With r2SCAN meta-GGA, we obtain for K3Ca2PtO6 (C2/m) a principal component of the electric field gradient at the calcium site of 3.53 ×10²¹ V/m², a ηQ(Ca) of 0.11, a magnitude of e²qQ/h at the Ca site of 3.48 MHz and a position of the highest-frequency peak in the calcium NQR spectrum of 0.745 MHz.
With r²SCAN+rVV10, we obtain for KPbAcCl6 (P4_2nm, No. 102) a principal component of the electric field gradient at the potassium site of 0.77 ×10²¹ V/m², a ηQ(K) of 0.28, a magnitude of e²qQ/h at the K site of 1.13 MHz, a position of the highest-frequency peak in the potassium NQR spectrum of 0.572 MHz, a principal component of the electric field gradient at the lead site of 4.68 ×10²¹ V/m² and a ηQ(Pb) of 0.78.
With r2SCAN meta-GGA, we obtain for Y4CoB14 (P4/mnc, No. 128) a principal component of the electric field gradient at the yttrium site of -5.83 ×10²¹ V/m², a ηQ(Y) of 0.24, a principal component of the electric field gradient at the cobalt site of 6.61 ×10²¹ V/m², a ηQ(Co) of 0.00, a magnitude of e²qQ/h at the Co site of 67.1 MHz and a position of the highest-frequency peak in the cobalt NQR spectrum of 14.4 MHz.
With r2SCAN meta-GGA, we obtain for NaEuGdH6 (P3, No. 143) a principal component of the electric field gradient at the sodium site of 1.09 ×10²¹ V/m², a ηQ(Na) of 0.00, a magnitude of e²qQ/h at the Na site of 2.75 MHz, a position of the highest-frequency peak in the sodium NQR spectrum of 1.37 MHz, a principal component of the electric field gradient at the europium site of -0.92 ×10²¹ V/m² and a ηQ(Eu) of 0.00.
With r2SCAN meta-GGA, we obtain for Ca2Au5Si (I4mm, No. 107) a principal component of the electric field gradient at the calcium site of 3.06 ×10²¹ V/m², a ηQ(Ca) of 0.41, a magnitude of e²qQ/h at the Ca site of 3.02 MHz, a position of the highest-frequency peak in the calcium NQR spectrum of 0.636 MHz and a ηQ(Si) of 0.00.
Calculations on YIr2 (P6_3/mmc, No. 194) with r2SCAN meta-GGA yield a principal component of the electric field gradient at the yttrium site of -0.03 ×10²¹ V/m².
Calculations on NaClO2 (C2/c, No. 15) with r2SCAN meta-GGA yield a principal component of the electric field gradient at the sodium site of 0.58 ×10²¹ V/m², a ηQ(Na) of 0.91, a magnitude of e²qQ/h at the Na site of 1.46 MHz, a position of the highest-frequency peak in the sodium NQR spectrum of 0.826 MHz, a principal component of the electric field gradient at the chlorine site of -51.9 ×10²¹ V/m² and a ηQ(Cl) of 0.47.
Calculations on NaTlHfF6 (P-31c, No. 163) with r2SCAN meta-GGA yield a principal component of the electric field gradient at the sodium site of 0.41 ×10²¹ V/m², a ηQ(Na) of 0.00, a magnitude of e²qQ/h at the Na site of 1.02 MHz, a position of the highest-frequency peak in the sodium NQR spectrum of 0.512 MHz, a principal component of the electric field gradient at the thallium site of -1.58 ×10²¹ V/m² and a ηQ(Tl) of 0.00.
Calculations on BaAl2Ge2 (I4/mmm, No. 139) with r2SCAN meta-GGA yield a principal component of the electric field gradient at the barium site of -1.72 ×10²¹ V/m², a ηQ(Ba) of 0.00, a magnitude of e²qQ/h at the Ba site of 9.82 MHz, a position of the highest-frequency peak in the barium NQR spectrum of 4.91 MHz, a principal component of the electric field gradient at the aluminum site of 0.03 ×10²¹ V/m² and a principal component of the electric field gradient at the germanium site of -0.02 ×10²¹ V/m².
With r2SCAN meta-GGA, we obtain for BaC8 (P6/mmm, No. 191) a principal component of the electric field gradient at the barium site of -23.5 ×10²¹ V/m², a ηQ(Ba) of 0.00, a magnitude of e²qQ/h at the Ba site of 134 MHz and a position of the highest-frequency peak in the barium NQR spectrum of 67.1 MHz.
Calculations on Rb2LiMnH6 (P-3m1, No. 164) with r2SCAN meta-GGA yield a principal component of the electric field gradient at the hydrogen site of 0.72 ×10²¹ V/m², a ηQ(H) of 0.05, a magnitude of e²qQ/h at the H site of 0.050 MHz and a position of the highest-frequency peak in the hydrogen NQR spectrum of 0.038 MHz.
With r2SCAN meta-GGA, we obtain for NbRhIn (P6_3/mmc, No. 194) a principal component of the electric field gradient at the rhodium site of 2.09 ×10²¹ V/m², a ηQ(Rh) of 0.00, a principal component of the electric field gradient at the indium site of 3.85 ×10²¹ V/m², a ηQ(In) of 0.00, a magnitude of e²qQ/h at the In site of 71.8 MHz and a position of the highest-frequency peak in the indium NQR spectrum of 12.0 MHz.
With r2SCAN meta-GGA, we obtain for La3CuIn3Ge2 (P-62m, No. 189) a principal component of the electric field gradient at the germanium site of -13.3 ×10²¹ V/m², a ηQ(Ge) of 0.00, a magnitude of e²qQ/h at the Ge site of 63.0 MHz and a position of the highest-frequency peak in the germanium NQR spectrum of 10.5 MHz.
Calculations on RbNa2PdO2 (Pnnm) with r2SCAN meta-GGA yield a principal component of the electric field gradient at the rubidium site of 6.88 ×10²¹ V/m², a ηQ(Rb) of 0.25, a magnitude of e²qQ/h at the Rb site of 22.2 MHz, a position of the highest-frequency peak in the rubidium NQR spectrum of 11.2 MHz, a principal component of the electric field gradient at the sodium site of 2.27 ×10²¹ V/m² and a ηQ(Na) of 0.21.
Calculations on Sc3Pt2Zn3 (P-62m, No. 189) with r2SCAN meta-GGA yield a principal component of the electric field gradient at the scandium site of 4.61 ×10²¹ V/m², a ηQ(Sc) of 0.03, a magnitude of e²qQ/h at the Sc site of 24.5 MHz, a position of the highest-frequency peak in the scandium NQR spectrum of 5.25 MHz, a principal component of the electric field gradient at the zinc site of 6.24 ×10²¹ V/m² and a ηQ(Zn) of 0.54.
Calculations on YNb2Mn9 (C2/m, No. 12) with r2SCAN meta-GGA yield a principal component of the electric field gradient at the yttrium site of 1.11 ×10²¹ V/m², a ηQ(Y) of 0.76, a principal component of the electric field gradient at the niobium site of -2.09 ×10²¹ V/m², a ηQ(Nb) of 0.91, a magnitude of e²qQ/h at the Nb site of 16.2 MHz and a position of the highest-frequency peak in the niobium NQR spectrum of 2.50 MHz.
Calculations on Rb2Au2UTe4 (C2/m, No. 12) with r²SCAN+rVV10 yield a principal component of the electric field gradient at the rubidium site of 1.11 ×10²¹ V/m², a ηQ(Rb) of 0.65, a magnitude of e²qQ/h at the Rb site of 3.58 MHz and a position of the highest-frequency peak in the rubidium NQR spectrum of 1.91 MHz.
With r2SCAN meta-GGA, we obtain for A15 Zr3Au a principal component of the electric field gradient at the zirconium site of 11.8 ×10²¹ V/m², a ηQ(Zr) of 0.00, a magnitude of e²qQ/h at the Zr site of 50.3 MHz, a position of the highest-frequency peak in the zirconium NQR spectrum of 15.1 MHz and a principal component of the electric field gradient at the gold site of 0.00 ×10²¹ V/m².
With r²SCAN+rVV10, we obtain for Ba2GaN (Pnma, No. 62) a principal component of the electric field gradient at the gallium site of -15.7 ×10²¹ V/m², a ηQ(Ga) of 0.11, a magnitude of e²qQ/h at the Ga site of 65.1 MHz, a position of the highest-frequency peak in the gallium NQR spectrum of 32.6 MHz, a principal component of the electric field gradient at the nitrogen site of 0.99 ×10²¹ V/m² and a ηQ(N) of 0.61.
With r²SCAN+rVV10, we obtain for C17H20O (Cc, No. 9) a principal component of the electric field gradient at the oxygen site of 17.2 ×10²¹ V/m², a ηQ(O) of 0.85, a magnitude of e²qQ/h at the O site of 10.7 MHz and a position of the highest-frequency peak in the oxygen NQR spectrum of 2.89 MHz.
With r2SCAN meta-GGA, we obtain for Ba2CaH6 (P-3m1, No. 164) a principal component of the electric field gradient at the barium site of -13.0 ×10²¹ V/m², a ηQ(Ba) of 0.00, a magnitude of e²qQ/h at the Ba site of 74.2 MHz, a position of the highest-frequency peak in the barium NQR spectrum of 37.1 MHz, a principal component of the electric field gradient at the calcium site of 2.84 ×10²¹ V/m² and a ηQ(Ca) of 0.00.
Calculations on LiSnS2 (R-3m) with r2SCAN meta-GGA yield a principal component of the electric field gradient at the lithium site of 0.00 ×10²¹ V/m², a principal component of the electric field gradient at the tin site of 0.76 ×10²¹ V/m², a ηQ(Sn) of 0.00, a principal component of the electric field gradient at the sulfur site of 1.52 ×10²¹ V/m², a ηQ(S) of 0.00 and a magnitude of e²qQ/h at the S site of 2.55 MHz.
With r2SCAN meta-GGA, we obtain for V2CrNiIr2Al2 (P-4m2, No. 115) a principal component of the electric field gradient at the vanadium site of -1.55 ×10²¹ V/m², a ηQ(V) of 0.76, a magnitude of e²qQ/h at the V site of 1.95 MHz, a position of the highest-frequency peak in the vanadium NQR spectrum of 0.392 MHz, a principal component of the electric field gradient at the chromium site of -0.30 ×10²¹ V/m² and a ηQ(Cr) of 0.00.
With r2SCAN meta-GGA, we obtain for RbTmO2 (R-3m, No. 166) a principal component of the electric field gradient at the rubidium site of -14.1 ×10²¹ V/m², a ηQ(Rb) of 0.00, a magnitude of e²qQ/h at the Rb site of 45.4 MHz and a position of the highest-frequency peak in the rubidium NQR spectrum of 22.7 MHz.